DFT results

Crystal & Symmetry & Theory & Result \\
\hline
CuPtPd2 & Cmmm & DFT (r2SCAN) & formation energy relative to the convex hull 0.0 meV/atom; cohesive energy E_c 4.55 eV per atom; D(E_F) 0.97 per eV per atom; unrenormalized Sommerfeld coefficient γ_0 9.12 mJ/(mol K²); mass per unit volume 13.73 g/cm3; formation energy with SOC -0.104 eV per atom \\
ZnRh3Ni4 & I4/mmm & DFT (r2SCAN) & formation energy relative to the convex hull 64 meV/atom; cohesive energy E_c 4.60 eV per atom; D(E_F) 0.83 per eV per atom; unrenormalized Sommerfeld coefficient γ_0 15.76 mJ/(mol K²); mass per unit volume 10.29 g/cm3 \\
PtNiFe2 & Pmmm & DFT (r2SCAN) & formation energy relative to the convex hull 28 meV/atom; cohesive energy E_c 5.13 eV per atom; D(E_F) 0.61 per eV per atom; unrenormalized Sommerfeld coefficient γ_0 5.72 mJ/(mol K²); mass per unit volume 12.01 g/cm3; formation energy with SOC -0.213 eV per atom \\
La13Ag2 & P-1 & DFT (r2SCAN) & formation energy relative to the convex hull 13 meV/atom; cohesive energy E_c 3.85 eV per atom; D(E_F) 1.20 per eV per atom; unrenormalized Sommerfeld coefficient γ_0 42.6 mJ/(mol K²); mass per unit volume 6.36 g/cm3 \\
Sn2CeS4 & Cmcm & DFT (r2SCAN) & formation energy relative to the convex hull 108 meV/atom; cohesive energy E_c 4.26 eV per atom; D(E_F) 0.77 per eV per atom; unrenormalized Sommerfeld coefficient γ_0 12.74 mJ/(mol K²); mass per unit volume 4.91 g/cm3; formation energy with SOC -1.069 eV per atom \\
Ta7P16O56 & P-1 & DFT (r2SCAN) & formation energy relative to the convex hull 43 meV/atom; cohesive energy E_c 5.89 eV per atom; D(E_F) 0.09 per eV per atom; unrenormalized Sommerfeld coefficient γ_0 17.4 mJ/(mol K²); mass per unit volume 4.02 g/cm3; formation energy with SOC -2.489 eV per atom \\
BiAuPd3 & P21/m & DFT (r2SCAN) & formation energy relative to the convex hull 23 meV/atom; cohesive energy E_c 3.79 eV per atom; D(E_F) 0.43 per eV per atom; unrenormalized Sommerfeld coefficient γ_0 5.05 mJ/(mol K²); mass per unit volume 13.84 g/cm3; formation energy with SOC -0.142 eV per atom \\
Zr2N & P-3m1 & DFT (r2SCAN) & formation energy relative to the convex hull 38 meV/atom; cohesive energy E_c 6.73 eV per atom; D(E_F) 0.63 per eV per atom; unrenormalized Sommerfeld coefficient γ_0 4.47 mJ/(mol K²); mass per unit volume 6.65 g/cm3 \\
CuNiSc4 & F-43m & DFT (r2SCAN) & formation energy relative to the convex hull 12 meV/atom; cohesive energy E_c 4.37 eV per atom; D(E_F) 0.94 per eV per atom; unrenormalized Sommerfeld coefficient γ_0 13.32 mJ/(mol K²); mass per unit volume 4.41 g/cm3 \\
Al2Mn & Cmmm & DFT (r2SCAN) & formation energy relative to the convex hull 11 meV/atom; cohesive energy E_c 3.72 eV per atom; D(E_F) 0.31 per eV per atom; unrenormalized Sommerfeld coefficient γ_0 2.19 mJ/(mol K²); mass per unit volume 4.21 g/cm3 \\
Ca2Sr3Ba4 & C2/m & DFT (r2SCAN) & formation energy relative to the convex hull 27 meV/atom; cohesive energy E_c 1.96 eV per atom; D(E_F) 0.75 per eV per atom; unrenormalized Sommerfeld coefficient γ_0 15.93 mJ/(mol K²); mass per unit volume 2.89 g/cm3 \\
Fe2ScGe2 & I4/mmm & DFT (r2SCAN) & formation energy relative to the convex hull 20 meV/atom; cohesive energy E_c 4.61 eV per atom; D(E_F) 0.37 per eV per atom; unrenormalized Sommerfeld coefficient γ_0 4.30 mJ/(mol K²); mass per unit volume 6.46 g/cm3 \\
ZnRh4La2Si3 & P-4m2 & DFT (r2SCAN) & formation energy relative to the convex hull 38 meV/atom; cohesive energy E_c 5.51 eV per atom; D(E_F) 0.64 per eV per atom; unrenormalized Sommerfeld coefficient γ_0 15.1 mJ/(mol K²); mass per unit volume 7.87 g/cm3 \\
Sn2IrLa5 & Pbam & DFT (r2SCAN) & formation energy relative to the convex hull 0.0 meV/atom; cohesive energy E_c 5.01 eV per atom; D(E_F) 0.88 per eV per atom; unrenormalized Sommerfeld coefficient γ_0 16.64 mJ/(mol K²); mass per unit volume 7.22 g/cm3; formation energy with SOC -0.847 eV per atom \\
Sn3IrY & I4mm & DFT (r2SCAN) & formation energy relative to the convex hull 209 meV/atom; cohesive energy E_c 4.60 eV per atom; D(E_F) 0.27 per eV per atom; unrenormalized Sommerfeld coefficient γ_0 3.20 mJ/(mol K²); mass per unit volume 8.62 g/cm3; formation energy with SOC -0.391 eV per atom \\
AuSrBa & C2/m & r2SCAN+rVV10 & formation energy relative to the convex hull 26 meV/atom; cohesive energy E_c 3.18 eV per atom; D(E_F) 0.80 per eV per atom; unrenormalized Sommerfeld coefficient γ_0 5.67 mJ/(mol K²); mass per unit volume 6.19 g/cm3; formation energy with SOC -0.518 eV per atom \\
CaRuSi2 & P21/m & DFT (r2SCAN) & formation energy relative to the convex hull 0.0 meV/atom; cohesive energy E_c 5.12 eV per atom; D(E_F) 0.37 per eV per atom; unrenormalized Sommerfeld coefficient γ_0 3.52 mJ/(mol K²); mass per unit volume 4.54 g/cm3 \\
BaAg7Al5 & Imm2 & DFT (r2SCAN) & formation energy relative to the convex hull 33 meV/atom; cohesive energy E_c 3.22 eV per atom; D(E_F) 0.27 per eV per atom; unrenormalized Sommerfeld coefficient γ_0 8.3 mJ/(mol K²); mass per unit volume 7.02 g/cm3 \\
Ga4CoY & Cmcm & DFT (r2SCAN) & formation energy relative to the convex hull 18 meV/atom; cohesive energy E_c 3.85 eV per atom; D(E_F) 0.32 per eV per atom; unrenormalized Sommerfeld coefficient γ_0 4.44 mJ/(mol K²); mass per unit volume 7.06 g/cm3 \\
HgCd4Po5 & R3m & r2SCAN+rVV10 & formation energy relative to the convex hull 7 meV/atom; cohesive energy E_c 2.07 eV per atom; D(E_F) 0.005 per eV per atom; unrenormalized Sommerfeld coefficient γ_0 0.12 mJ/(mol K²); mass per unit volume 7.45 g/cm3; formation energy with SOC -0.178 eV per atom \\
YbC6 & P63/mmc & DFT (r2SCAN) & formation energy relative to the convex hull 61 meV/atom; cohesive energy E_c 6.88 eV per atom; D(E_F) 0.25 per eV per atom; unrenormalized Sommerfeld coefficient γ_0 4.13 mJ/(mol K²); mass per unit volume 5.70 g/cm3; formation energy with SOC -0.058 eV per atom \\
Bi2Mg2La & P-3m1 & r2SCAN+rVV10 & formation energy relative to the convex hull 43 meV/atom; cohesive energy E_c 3.23 eV per atom; D(E_F) 0.50 per eV per atom; unrenormalized Sommerfeld coefficient γ_0 5.90 mJ/(mol K²); mass per unit volume 6.60 g/cm3; formation energy with SOC -0.615 eV per atom \\
Ga3CoNd8 & P63mc & DFT (r2SCAN) & formation energy relative to the convex hull 0.0 meV/atom; D(E_F) 0.25 per eV per atom; unrenormalized Sommerfeld coefficient γ_0 7.2 mJ/(mol K²); mass per unit volume 7.10 g/cm3; total magnetic moment μ_tot excluding 4f electrons 0.05 μB per formula unit \\
Pt7YP2 & I4/mmm & DFT (r2SCAN) & formation energy relative to the convex hull 63 meV/atom; cohesive energy E_c 5.76 eV per atom; D(E_F) 0.35 per eV per atom; unrenormalized Sommerfeld coefficient γ_0 8.2 mJ/(mol K²); mass per unit volume 15.63 g/cm3; formation energy with SOC -0.653 eV per atom \\
RuSnBa3O7 & I4mm & DFT (r2SCAN) & formation energy relative to the convex hull 24 meV/atom; cohesive energy E_c 5.32 eV per atom; D(E_F) 0.20 per eV per atom; unrenormalized Sommerfeld coefficient γ_0 5.6 mJ/(mol K²); mass per unit volume 6.90 g/cm3; formation energy with SOC -2.355 eV per atom \\
ordered Ba0.0625Sr0.0625Ca0.875 & Amm2 & DFT (r2SCAN) & formation energy relative to the convex hull 12 meV/atom; cohesive energy E_c 2.05 eV per atom; D(E_F) 0.94 per eV per atom; unrenormalized Sommerfeld coefficient γ_0 2.21 mJ/(mol K²); mass per unit volume 1.80 g/cm3 \\
Pt5TaMg4 & P4/mmm & DFT (r2SCAN) & formation energy relative to the convex hull 11 meV/atom; cohesive energy E_c 5.18 eV per atom; D(E_F) 0.34 per eV per atom; unrenormalized Sommerfeld coefficient γ_0 7.9 mJ/(mol K²); mass per unit volume 13.33 g/cm3; formation energy with SOC -0.825 eV per atom \\
YbNaSe2 & R-3m & DFT (r2SCAN) & formation energy relative to the convex hull 11 meV/atom; cohesive energy E_c 3.80 eV per atom; D(E_F) 0.75 per eV per atom; unrenormalized Sommerfeld coefficient γ_0 7.04 mJ/(mol K²); mass per unit volume 5.86 g/cm3; formation energy with SOC -1.785 eV per atom \\
Zn5Cu3 & P4/mmm & DFT (r2SCAN) & formation energy relative to the convex hull 41 meV/atom; cohesive energy E_c 2.46 eV per atom; D(E_F) 0.22 per eV per atom; unrenormalized Sommerfeld coefficient γ_0 4.08 mJ/(mol K²); mass per unit volume 8.39 g/cm3 \\
ZnAuNi & Cm & DFT (r2SCAN) & formation energy relative to the convex hull 50 meV/atom; cohesive energy E_c 3.31 eV per atom; D(E_F) 0.30 per eV per atom; unrenormalized Sommerfeld coefficient γ_0 2.13 mJ/(mol K²); mass per unit volume 12.9 g/cm3; formation energy with SOC -0.143 eV per atom \\
ZnCu2 & Cmmm & DFT (r2SCAN) & formation energy relative to the convex hull 4 meV/atom; cohesive energy E_c 3.17 eV per atom; D(E_F) 0.26 per eV per atom; unrenormalized Sommerfeld coefficient γ_0 1.83 mJ/(mol K²); mass per unit volume 8.81 g/cm3 \\
GaY5S4 & I4/m & DFT (r2SCAN) & formation energy relative to the convex hull 0.0 meV/atom; cohesive energy E_c 5.52 eV per atom; D(E_F) 0.29 per eV per atom; unrenormalized Sommerfeld coefficient γ_0 6.8 mJ/(mol K²); mass per unit volume 4.82 g/cm3 \\